PrAgSn [P63mc], electrons / r2SCAN + SOC (remark: The undoped crystal's own electrons and holes change the coefficient by 10 μV/K or more up to 10²¹ per cm³ at 300 K, up to 10²¹ at 600 K and up to 10²¹ at 900 K, and the second set's often at heavier doping and lower temperature too. Those values hang on the overlap, and on giving electrons and holes the same relaxation time. r2SCAN can close a real gap. In the DFT code and without spin-orbit coupling, HSE06 gives these bands no gap) / thermoelectric power (TEP) at 900 K with doping of 1e+18 per cubic centimetre -31 μV K⁻¹ / thermoelectric power (TEP) at 900 K with doping of 1e+19 per cubic centimetre -32 μV K⁻¹ / thermoelectric power (TEP) at 900 K with doping of 1e+20 per cubic centimetre -36 μV K⁻¹ / thermoelectric power (TEP) at 900 K with doping of 1e+21 per cubic centimetre -50 μV K⁻¹
SrCaAs2O7 [P-1], holes / HSE06 + SOC (remark: The holes are so heavy that they may hop rather than move in bands, which the calculation assumes) / thermoelectric power (TEP) at 900 K with doping of 1e+18 per cubic centimetre 856 μV K⁻¹ / thermoelectric power (TEP) at 900 K with doping of 1e+19 per cubic centimetre 657 μV K⁻¹ / thermoelectric power (TEP) at 900 K with doping of 1e+20 per cubic centimetre 459 μV K⁻¹ / thermoelectric power (TEP) at 900 K with doping of 1e+21 per cubic centimetre 262 μV K⁻¹
CuAl$_{3}$P$_{2}$Se$_{2}$ [P$\bar{4}$m2], holes / r2SCAN + SOC (remark: The undoped crystal's own electrons and holes change the coefficient by 10 μV/K or more up to 10¹⁸ per cm³ at 900 K, and the second set's often at heavier doping and lower temperature too. Those values hang on the gap, and on giving electrons and holes the same relaxation time. r2SCAN usually makes a gap too narrow. HSE06 gives these bands a gap of 1.87 eV) / thermoelectric power (TEP) at 900 K with doping of 1e+18 per cubic centimetre 629 μV K⁻¹ / thermoelectric power (TEP) at 900 K with doping of 1e+19 per cubic centimetre 583 μV K⁻¹ / thermoelectric power (TEP) at 900 K with doping of 1e+20 per cubic centimetre 387 μV K⁻¹ / thermoelectric power (TEP) at 900 K with doping of 1e+21 per cubic centimetre 188 μV K⁻¹
AgBiO3 [R-3], electrons / HSE06 + SOC / thermoelectric power (TEP) at 900 K with doping of 1e+18 per cubic centimetre -65 μV K⁻¹ / thermoelectric power (TEP) at 900 K with doping of 1e+19 per cubic centimetre -65 μV K⁻¹ / thermoelectric power (TEP) at 900 K with doping of 1e+20 per cubic centimetre -67 μV K⁻¹
Ba$_{3}$ZrTi$_{2}$O$_{9}$ [P$\bar{3}$m1], conduction electrons / r2SCAN + SOC / thermoelectric power (TEP) at 900 K with doping of 1e+18 per cubic centimetre -766 μV K⁻¹ / thermoelectric power (TEP) at 900 K with doping of 1e+19 per cubic centimetre -567 μV K⁻¹ / thermoelectric power (TEP) at 900 K with doping of 1e+20 per cubic centimetre -370 μV K⁻¹ / thermoelectric power (TEP) at 900 K with doping of 1e+21 per cubic centimetre -178 μV K⁻¹
rosiaite-type CaSb$_{2}$O$_{6}$, conduction electrons / r2SCAN + SOC / thermoelectric power (TEP) at 900 K with doping of 1e+18 per cubic centimetre -527 μV K⁻¹ / thermoelectric power (TEP) at 900 K with doping of 1e+19 per cubic centimetre -331 μV K⁻¹ / thermoelectric power (TEP) at 900 K with doping of 1e+20 per cubic centimetre -151 μV K⁻¹
MgHfNi2Bi2 [I-42d], holes / r2SCAN + SOC (remark: The undoped crystal's own electrons and holes change the coefficient by 10 μV/K or more up to 10¹⁸ per cm³ at 300 K, up to 10¹⁹ at 600 K and up to 10²⁰ at 900 K, and the second set's often at heavier doping and lower temperature too. Those values hang on the gap, and on giving electrons and holes the same relaxation time. HSE06 gives these bands a gap of 0.26 eV) / thermoelectric power (TEP) at 900 K with doping of 1e+18 per cubic centimetre 25 μV K⁻¹ / thermoelectric power (TEP) at 900 K with doping of 1e+19 per cubic centimetre 51 μV K⁻¹ / thermoelectric power (TEP) at 900 K with doping of 1e+20 per cubic centimetre 165 μV K⁻¹ / thermoelectric power (TEP) at 900 K with doping of 1e+21 per cubic centimetre 102 μV K⁻¹
ZnSnF$_{4}$ [P$\bar{1}$], conduction electrons / HSE06 + SOC / thermoelectric power (TEP) at 900 K with doping of 1e+18 per cubic centimetre -611 μV K⁻¹ / thermoelectric power (TEP) at 900 K with doping of 1e+19 per cubic centimetre -414 μV K⁻¹ / thermoelectric power (TEP) at 900 K with doping of 1e+20 per cubic centimetre -227 μV K⁻¹ / thermoelectric power (TEP) at 900 K with doping of 1e+21 per cubic centimetre -113 μV K⁻¹
YRh3C [Pm-3m], electrons / r2SCAN + SOC (remark: The undoped crystal's own electrons and holes change the coefficient by 10 μV/K or more up to 10²¹ per cm³ at 300 K, up to 10²¹ at 600 K and up to 10²¹ at 900 K, and the second set's often at heavier doping and lower temperature too. Those values hang on the overlap, and on giving electrons and holes the same relaxation time. r2SCAN can close a real gap. HSE06 gives these bands no gap) / thermoelectric power (TEP) at 900 K with doping of 1e+18 per cubic centimetre -5 μV K⁻¹ / thermoelectric power (TEP) at 900 K with doping of 1e+19 per cubic centimetre -5 μV K⁻¹ / thermoelectric power (TEP) at 900 K with doping of 1e+20 per cubic centimetre -8 μV K⁻¹ / thermoelectric power (TEP) at 900 K with doping of 1e+21 per cubic centimetre -28 μV K⁻¹
Na$_{3}$BeAlSi$_{2}$O$_{8}$ [P2$_{1}$2$_{1}$2], conduction electrons / r2SCAN + SOC / thermoelectric power (TEP) at 900 K with doping of 1e+18 per cubic centimetre -547 μV K⁻¹ / thermoelectric power (TEP) at 900 K with doping of 1e+19 per cubic centimetre -350 μV K⁻¹ / thermoelectric power (TEP) at 900 K with doping of 1e+20 per cubic centimetre -166 μV K⁻¹
Ca$_{2}$W$_{3}$O$_{8}$ [Cm], holes / HSE06 + SOC / thermoelectric power (TEP) at 900 K with doping of 1e+18 per cubic centimetre 784 μV K⁻¹ / thermoelectric power (TEP) at 900 K with doping of 1e+19 per cubic centimetre 586 μV K⁻¹ / thermoelectric power (TEP) at 900 K with doping of 1e+20 per cubic centimetre 387 μV K⁻¹ / thermoelectric power (TEP) at 900 K with doping of 1e+21 per cubic centimetre 186 μV K⁻¹
B20 RhGe [P2$_{1}$3], conduction electrons / HSE06 + SOC / thermoelectric power (TEP) at 900 K with doping of 1e+18 per cubic centimetre 32 μV K⁻¹ / thermoelectric power (TEP) at 900 K with doping of 1e+19 per cubic centimetre 31 μV K⁻¹ / thermoelectric power (TEP) at 900 K with doping of 1e+20 per cubic centimetre 25 μV K⁻¹ / thermoelectric power (TEP) at 900 K with doping of 1e+21 per cubic centimetre -36 μV K⁻¹
AgMnO$_{4}$ [P2$_{1}$/c], conduction electrons / r2SCAN + SOC (remark: The undoped crystal's own electrons and holes change the coefficient by 10 μV/K or more up to 10¹⁸ per cm³ at 600 K and up to 10²⁰ at 900 K, and the second set's often at heavier doping and lower temperature too. Those values, of which some even have their sign reversed, hang on the gap, and on giving electrons and holes the same relaxation time. r2SCAN usually makes a gap too narrow. HSE06 gives these bands a gap of 1.41 eV) / thermoelectric power (TEP) at 900 K with doping of 1e+18 per cubic centimetre 100 μV K⁻¹ / thermoelectric power (TEP) at 900 K with doping of 1e+19 per cubic centimetre -60 μV K⁻¹ / thermoelectric power (TEP) at 900 K with doping of 1e+20 per cubic centimetre -374 μV K⁻¹ / thermoelectric power (TEP) at 900 K with doping of 1e+21 per cubic centimetre -208 μV K⁻¹
SrGa2SiO6 [C2/c], holes / HSE06 + SOC / thermoelectric power (TEP) at 900 K with doping of 1e+18 per cubic centimetre 762 μV K⁻¹ / thermoelectric power (TEP) at 900 K with doping of 1e+19 per cubic centimetre 563 μV K⁻¹ / thermoelectric power (TEP) at 900 K with doping of 1e+20 per cubic centimetre 366 μV K⁻¹ / thermoelectric power (TEP) at 900 K with doping of 1e+21 per cubic centimetre 175 μV K⁻¹
Ca3SiO [Pnma], electrons / r2SCAN + SOC (remark: The undoped crystal's own electrons and holes change the coefficient by 10 μV/K or more up to 10¹⁸ per cm³ at 600 K and up to 10¹⁹ at 900 K, and the second set's often at heavier doping and lower temperature too. Those values, of which some even have their sign reversed, hang on the gap, and on giving electrons and holes the same relaxation time. r2SCAN usually makes a gap too narrow. HSE06 gives these bands a gap of 0.62 eV) / thermoelectric power (TEP) at 900 K with doping of 1e+18 per cubic centimetre 18 μV K⁻¹ / thermoelectric power (TEP) at 900 K with doping of 1e+19 per cubic centimetre -176 μV K⁻¹ / thermoelectric power (TEP) at 900 K with doping of 1e+20 per cubic centimetre -156 μV K⁻¹
cubic RuSe$_{2}$, conduction electrons / r2SCAN + SOC (remark: The undoped crystal's own electrons and holes change the coefficient by 10 μV/K or more up to 10¹⁸ per cm³ at 600 K and up to 10¹⁹ at 900 K, and the second set's often at heavier doping and lower temperature too. Those values hang on the gap, and on giving electrons and holes the same relaxation time. r2SCAN usually makes a gap too narrow. HSE06 gives these bands a gap of 1.24 eV) / thermoelectric power (TEP) at 900 K with doping of 1e+18 per cubic centimetre -206 μV K⁻¹ / thermoelectric power (TEP) at 900 K with doping of 1e+19 per cubic centimetre -214 μV K⁻¹ / thermoelectric power (TEP) at 900 K with doping of 1e+20 per cubic centimetre -128 μV K⁻¹
BaLa$_{2}$Ti$_{3}$O$_{10}$ [Cmcm], conduction electrons / HSE06 + SOC / thermoelectric power (TEP) at 900 K with doping of 1e+18 per cubic centimetre -570 μV K⁻¹ / thermoelectric power (TEP) at 900 K with doping of 1e+19 per cubic centimetre -372 μV K⁻¹ / thermoelectric power (TEP) at 900 K with doping of 1e+20 per cubic centimetre -176 μV K⁻¹
Li$_{2}$O$_{2}$ [P$\bar{6}$2m], conduction electrons / HSE06 + SOC / thermoelectric power (TEP) at 900 K with doping of 1e+18 per cubic centimetre -806 μV K⁻¹ / thermoelectric power (TEP) at 900 K with doping of 1e+19 per cubic centimetre -608 μV K⁻¹ / thermoelectric power (TEP) at 900 K with doping of 1e+20 per cubic centimetre -411 μV K⁻¹ / thermoelectric power (TEP) at 900 K with doping of 1e+21 per cubic centimetre -221 μV K⁻¹
NaSmS$_{2}$ [R$\bar{3}$m], holes / r2SCAN + SOC / thermoelectric power (TEP) at 900 K with doping of 1e+18 per cubic centimetre 787 μV K⁻¹ / thermoelectric power (TEP) at 900 K with doping of 1e+19 per cubic centimetre 588 μV K⁻¹ / thermoelectric power (TEP) at 900 K with doping of 1e+20 per cubic centimetre 391 μV K⁻¹ / thermoelectric power (TEP) at 900 K with doping of 1e+21 per cubic centimetre 203 μV K⁻¹
Na$_{2}$TiOS$_{2}$ [P2$_{1}$/c], conduction electrons / HSE06 + SOC (remark: The electrons are so heavy that they may hop rather than move in bands, which the calculation assumes) / thermoelectric power (TEP) at 900 K with doping of 1e+18 per cubic centimetre -838 μV K⁻¹ / thermoelectric power (TEP) at 900 K with doping of 1e+19 per cubic centimetre -640 μV K⁻¹ / thermoelectric power (TEP) at 900 K with doping of 1e+20 per cubic centimetre -441 μV K⁻¹ / thermoelectric power (TEP) at 900 K with doping of 1e+21 per cubic centimetre -243 μV K⁻¹
Ca2ZrSnO6 [R3], electrons / HSE06 + SOC / thermoelectric power (TEP) at 900 K with doping of 1e+18 per cubic centimetre -708 μV K⁻¹ / thermoelectric power (TEP) at 900 K with doping of 1e+19 per cubic centimetre -510 μV K⁻¹ / thermoelectric power (TEP) at 900 K with doping of 1e+20 per cubic centimetre -314 μV K⁻¹ / thermoelectric power (TEP) at 900 K with doping of 1e+21 per cubic centimetre -135 μV K⁻¹
AgZnRhF$_{6}$ [P$\bar{3}$1c], holes / r2SCAN + SOC (remark: The holes are so heavy that they may hop rather than move in bands, which the calculation assumes) / thermoelectric power (TEP) at 900 K with doping of 1e+18 per cubic centimetre 851 μV K⁻¹ / thermoelectric power (TEP) at 900 K with doping of 1e+19 per cubic centimetre 653 μV K⁻¹ / thermoelectric power (TEP) at 900 K with doping of 1e+20 per cubic centimetre 454 μV K⁻¹ / thermoelectric power (TEP) at 900 K with doping of 1e+21 per cubic centimetre 257 μV K⁻¹
ordered GaAs$_{0.875}$P$_{0.125}$ [F$\bar{4}$3m], holes / r2SCAN + SOC / thermoelectric power (TEP) at 900 K with doping of 1e+18 per cubic centimetre 622 μV K⁻¹ / thermoelectric power (TEP) at 900 K with doping of 1e+19 per cubic centimetre 430 μV K⁻¹ / thermoelectric power (TEP) at 900 K with doping of 1e+20 per cubic centimetre 245 μV K⁻¹ / thermoelectric power (TEP) at 900 K with doping of 1e+21 per cubic centimetre 104 μV K⁻¹
ordered Hg$_{0.8}$Zn$_{0.2}$Te [R3m], holes / r2SCAN + SOC (remark: The undoped crystal's own electrons and holes change the coefficient by 10 μV/K or more up to 10¹⁹ per cm³ at 300 K, up to 10¹⁹ at 600 K and up to 10²⁰ at 900 K, and the second set's often at heavier doping and lower temperature too. Those values, of which some even have their sign reversed, hang on the overlap, and on giving electrons and holes the same relaxation time. r2SCAN can close a real gap) / thermoelectric power (TEP) at 900 K with doping of 1e+18 per cubic centimetre -57 μV K⁻¹ / thermoelectric power (TEP) at 900 K with doping of 1e+19 per cubic centimetre -12 μV K⁻¹ / thermoelectric power (TEP) at 900 K with doping of 1e+20 per cubic centimetre 154 μV K⁻¹ / thermoelectric power (TEP) at 900 K with doping of 1e+21 per cubic centimetre 76 μV K⁻¹
LiBeAs [P4/nmm], holes / r2SCAN + SOC / thermoelectric power (TEP) at 900 K with doping of 1e+18 per cubic centimetre 671 μV K⁻¹ / thermoelectric power (TEP) at 900 K with doping of 1e+19 per cubic centimetre 473 μV K⁻¹ / thermoelectric power (TEP) at 900 K with doping of 1e+20 per cubic centimetre 279 μV K⁻¹ / thermoelectric power (TEP) at 900 K with doping of 1e+21 per cubic centimetre 109 μV K⁻¹
rock-salt CaSe [Fm$\bar{3}$m], conduction electrons / r2SCAN + SOC / thermoelectric power (TEP) at 900 K with doping of 1e+18 per cubic centimetre -639 μV K⁻¹ / thermoelectric power (TEP) at 900 K with doping of 1e+19 per cubic centimetre -441 μV K⁻¹ / thermoelectric power (TEP) at 900 K with doping of 1e+20 per cubic centimetre -248 μV K⁻¹ / thermoelectric power (TEP) at 900 K with doping of 1e+21 per cubic centimetre -90 μV K⁻¹
Hf2ZrSe6 [C2/m], electrons / r2SCAN + SOC (remark: The undoped crystal's own electrons and holes change the coefficient by 10 μV/K or more up to 10¹⁸ per cm³ at 600 K and up to 10¹⁹ at 900 K, and the second set's often at heavier doping and lower temperature too. Those values hang on the gap, and on giving electrons and holes the same relaxation time. r2SCAN usually makes a gap too narrow. HSE06 gives these bands a gap of 0.77 eV) / thermoelectric power (TEP) at 900 K with doping of 1e+18 per cubic centimetre -57 μV K⁻¹ / thermoelectric power (TEP) at 900 K with doping of 1e+19 per cubic centimetre -259 μV K⁻¹ / thermoelectric power (TEP) at 900 K with doping of 1e+20 per cubic centimetre -285 μV K⁻¹ / thermoelectric power (TEP) at 900 K with doping of 1e+21 per cubic centimetre -116 μV K⁻¹
chalcopyrite BeSiAs2 [I-42d], electrons / HSE06 + SOC / thermoelectric power (TEP) at 900 K with doping of 1e+18 per cubic centimetre -647 μV K⁻¹ / thermoelectric power (TEP) at 900 K with doping of 1e+19 per cubic centimetre -449 μV K⁻¹ / thermoelectric power (TEP) at 900 K with doping of 1e+20 per cubic centimetre -258 μV K⁻¹ / thermoelectric power (TEP) at 900 K with doping of 1e+21 per cubic centimetre -104 μV K⁻¹
BaSi7N10 [Pc], electrons / HSE06 + SOC / thermoelectric power (TEP) at 900 K with doping of 1e+18 per cubic centimetre -606 μV K⁻¹ / thermoelectric power (TEP) at 900 K with doping of 1e+19 per cubic centimetre -408 μV K⁻¹ / thermoelectric power (TEP) at 900 K with doping of 1e+20 per cubic centimetre -215 μV K⁻¹ / thermoelectric power (TEP) at 900 K with doping of 1e+21 per cubic centimetre -67 μV K⁻¹
cubic perovskite SrSiO$_{3}$, holes / HSE06 + SOC / thermoelectric power (TEP) at 900 K with doping of 1e+18 per cubic centimetre 824 μV K⁻¹ / thermoelectric power (TEP) at 900 K with doping of 1e+19 per cubic centimetre 626 μV K⁻¹ / thermoelectric power (TEP) at 900 K with doping of 1e+20 per cubic centimetre 428 μV K⁻¹ / thermoelectric power (TEP) at 900 K with doping of 1e+21 per cubic centimetre 233 μV K⁻¹
Ba$_{6}$Hf$_{5}$S$_{16}$ [I4/mmm], conduction electrons / r2SCAN + SOC (remark: The undoped crystal's own electrons and holes change the coefficient by 10 μV/K or more up to 10¹⁸ per cm³ at 900 K, and the second set's often at heavier doping and lower temperature too. Those values hang on the gap, and on giving electrons and holes the same relaxation time. r2SCAN usually makes a gap too narrow. HSE06 gives these bands a gap of 1.32 eV) / thermoelectric power (TEP) at 900 K with doping of 1e+18 per cubic centimetre -440 μV K⁻¹ / thermoelectric power (TEP) at 900 K with doping of 1e+19 per cubic centimetre -326 μV K⁻¹ / thermoelectric power (TEP) at 900 K with doping of 1e+20 per cubic centimetre -151 μV K⁻¹
TiSnGeO$_{6}$ [P$\bar{3}$1c], holes / r2SCAN + SOC / thermoelectric power (TEP) at 900 K with doping of 1e+18 per cubic centimetre 864 μV K⁻¹ / thermoelectric power (TEP) at 900 K with doping of 1e+19 per cubic centimetre 665 μV K⁻¹ / thermoelectric power (TEP) at 900 K with doping of 1e+20 per cubic centimetre 467 μV K⁻¹ / thermoelectric power (TEP) at 900 K with doping of 1e+21 per cubic centimetre 274 μV K⁻¹